DFT results

When triclinic C16H10F10KNO (P-1, No. 2) is calculated with r2SCAN+rVV10, the distance to the convex hull is 416 meV per atom, the energy of cohesion is 4.83 eV per atom and the crystallographic density Dx is 1.82 g cm⁻³.